Crystal, Symmetry, System, Method, a-axis lattice thermal conductivity of a single 100 nm grain [W m⁻¹ K⁻¹], Lattice thermal conductivity along the b axis within a single 100 nm grain [W m⁻¹ K⁻¹], Intragranular κ_lat along the c axis (grain size 100 nm) [W m⁻¹ K⁻¹]
Cu2B2Se3S, C2, at 300 K, r2SCAN meta-GGA, 3.2, 3.4, 3.2